DFT results

CuAlSnSe4 (space group I-4)
functional: HSE06
conventional cell volume: 355.9 Å³
number of atoms in the cell: 14

WMoTa2N2 (space group No. 11)
functional: r²SCAN
conventional cell volume (12 atoms): 149.2 Å³

Hg2MgTe3 (space group No. 44)
functional: PET-MAD-S 1.6+D3(BJ) (machine-learned potential)
cell volume V (12 atoms): 411.3 Å³

Ca2HgZnS4 (space group I-42m)
functional: r²SCAN
unit cell volume: 423.8 Å³
number of formula units Z: 2

Rb3AgAu3 (space group Imm2)
functional: r2SCAN+rVV10
unit-cell volume: 461.0 Å³
number of formula units Z: 2

RuNaO3 (space group No. 11)
functional: LDA
remark: doubtful
unit cell volume: 113.1 Å³
number of formula units Z: 2

Cs2KCl3 (space group P-3m1)
functional: r²SCAN
unit-cell volume: 231.7 Å³
number of atoms in the cell: 6
volume per atom: 38.62 Å³

Al4CuRh (space group No. 65)
functional: PBEsol
conventional cell volume: 195.0 Å³
number of formula units Z: 2

Rb2PbHfSe4 (space group P1)
functional: r²SCAN
volume of the unit cell: 730.6 Å³
number of atoms in the cell: 24

orthorhombic SnAg3
functional: CHGNet 0.3.0 (machine-learned potential)
volume of the conventional unit cell: 156.0 Å³
number of formula units Z: 2
volume per atom: 19.50 Å³

ZrScLi2Sb8O15N (space group No. 5)
functional: r2SCAN+rVV10
conventional cell volume: 879.2 Å³
number of atoms in the cell: 56
volume per atom: 15.70 Å³

V2CoCa2O8 (space group No. 64)
functional: PBE+U
cell volume: 703.6 Å³
number of atoms in the cell: 52

Zr4InB2S (space group P-6m2)
functional: r²SCAN
conventional cell volume: 145.4 Å³
number of atoms in the cell: 8

WTiTe8 (space group No. 89)
functional: PET-OMat-S (machine-learned potential)
unit cell volume: 290.9 Å³
number of atoms in the cell: 10

CdMgS2 (space group No. 26)
functional: PET-OMAD-S (machine-learned potential)
unit cell volume: 188.8 Å³
number of formula units Z: 2

Al3NiTa2 (space group No. 166)
functional: PET-OMat-S (machine-learned potential)
volume of the conventional unit cell (hexagonal axes): 266.2 Å³
number of formula units Z: 3

Hg2Sr2SeS3 (space group No. 6)
functional: PBEsol
conventional cell volume: 233.6 Å³
number of formula units Z: 1

Sr2MgCd3Sb2Bi2 (space group No. 8)
functional: PBEsol
unit-cell volume: 609.3 Å³
number of formula units Z: 2
volume per atom: 30.46 Å³

MgPt3O8 (space group R-3m)
functional: r2SCAN+D3(BJ)
cell volume V (hexagonal axes, 36 atoms): 420.6 Å³
volume per atom: 11.68 Å³

MnP-type palladium monogermanide
functional: PET-MAD-S 1.6 (machine-learned potential)
unit-cell volume: 129.7 Å³
number of atoms in the cell: 8

GaIn2Te3 (space group No. 12)
functional: r²SCAN
conventional cell volume (24 atoms): 689.8 Å³
volume per atom: 28.74 Å³

ordered Ta0.5Nb0.5N (space group No. 174)
functional: PET-MAD-S 1.6 (machine-learned potential)
unit-cell volume (12 atoms): 138.1 Å³

beta′-ZnAu
functional: r²SCAN
conventional cell volume: 31.49 Å³
number of formula units Z: 1

NiPt2Al4 (space group R-3m)
functional: r²SCAN
unit-cell volume (hexagonal axes): 310.2 Å³
number of formula units Z: 3